First-principles data

Calculations on La3P2Te in P-3m1 with r2SCAN+rVV10 yield a plasma frequency of 3.01 eV, a rms Fermi velocity of 6.27 ×10⁵ m/s, a resistivity times mean free path of 34.3 ×10⁻¹⁶ Ω m², a lowest plasma frequency of 1.66 eV, a highest plasma frequency of 3.50 eV and a resistivity times mean free path along best axis of 25.6 ×10⁻¹⁶ Ω m².

Calculations on the (11-20) surface of HgCd4S5 in R3m with r2SCAN+rVV10 yield a surface ionization energy of 6.08 eV.

Calculations on SnF3 (tin fluoride) in P42/mcm with DFT (r2SCAN) yield a density of 4.96 g/cm³.

With PBEsol with spin–orbit coupling, we obtain for LaOsGe3 (lanthanum osmium germanide) in I4mm a superconducting gap of 0.020 meV, a London penetration depth of 64 nm, a coherence length of 3700 nm, a Sommerfeld coefficient with phonon enhancement of 6.6 mJ/(K² mol of formula units), a states of both spins at Fermi level of 0.41 per eV per atom and a plasma energy of 3.6 eV.

With DFT (r2SCAN), we obtain for a (100)-oriented surface of FeGa intermetallic in Pnma a surface energy of 1.16 J/m2.

With rVV10, we obtain for NiPSe in P3m1 (constrained to the NiPTe lattice) a density of states within about 0.2 eV of the Fermi level of 0.394 states/eV per atom and a mean Fermi velocity of 5.353 10⁵ m/s.

With DFT (r2SCAN), we obtain for MoNi6Au intermetallic in P4/mmm a shear modulus of 93.2 GPa, a Young's modulus of 245 GPa, a Poisson ratio of 0.32, a density of 11.3 g/cm³, a hydrostatic bulk modulus of 222 GPa and a universal anisotropy index of 0.53.

With DFT (r2SCAN), we obtain for a (110)-oriented surface of Ni4Pt intermetallic in I4/m (outermost layer Ni, subsurface Ni and Pt) a moment within spheres of topmost atoms (Ni) of 1.05 μB and a moment within spheres of topmost atoms (Pt) of 0.35 μB.

With r2SCAN+U, we obtain for Mn2VO4 in P1 a hole mass (at 3° from the normal to the ac plane) of 1.4 m_e and a hole mass (at 3° from a) of 12 m_e.

Calculations on the Hf-Zn pair (Hf_Al–Zn_Al) in corundum (aluminum(III) oxide) with hybrid DFT (HSE06) (remark: Hf_Al–Zn_Al(-2) is lower with its parts further apart) yield a transition level above valence band (-1/-2) of 7.69 eV and a transition level below conduction band (-1/-2) of 0.42 eV.

With GLLB-SC, we obtain for W2Mo2S2Te5Se in Cm (+3% biaxial strain in the (001) plane, other dimensions held) a theoretical smallest direct gap of 1.247 eV.

Experiment gives ZnS (phase not stated) a thermal conductivity of 27 W/(m K) (polycrystal, CVD, multispectral grade). Calculations on 4H-zinc monosulfide (at a temperature of 300 K) with DFT (r2SCAN) yield a lattice thermal conductivity of 31 W/(m K), an isotopically pure lattice thermal conductivity of 34 W/(m K), a lattice thermal conductivity in 100 nm grains of 9.4 W/(m K), a lattice thermal diffusivity of 16 mm²/s, an isochoric heat capacity of 1.91 MJ/(m³ K) and a heat capacity weighted anharmonic linewidth percent of frequency of 1.8.

With DFT (r2SCAN), we obtain for ScMn2Si2 (scandium manganese silicide) in I4/mmm a unscreened plasma energy of free electrons of 3.54 eV, a least unscreened plasma energy over polarisations of 3.37 eV, a sunlight absorbed by an opaque piece of 46 %, a daylight through a 10 nm film of 27 % and a mean interband ε2 from 800 to 2500 nm of 30.

With DFT (r2SCAN), we obtain for Cu2MgSiSe4 in I-42m a rms displacement along one axis at 0 K (Cu) of 0.054 Å, a rms displacement along one axis at 0 K (Mg) of 0.062 Å, a rms displacement along one axis at 0 K (Si) of 0.048 Å and a rms displacement along one axis at 0 K (Se) of 0.043 Å.

Calculations on BaCaCoO4 (barium calcium cobalt oxide) in P21/m with r2SCAN+U yield an electron density of states mass of 28 m_e, an effective density of conduction states at 300 K of 3.8e+21 per cm³, a distance to the next conduction band of its spin of 0.00 eV, a hole mass of 27 m_e, a hole density of states mass of 19 m_e and an effective density of valence states at 300 K of 2e+21 per cm³.

With DFT-PBEsol, we obtain for Na2CdGeTe2Se2 in C2 a lowest optical phonon at the zone centre (negative if imaginary) of 48.56 cm⁻¹.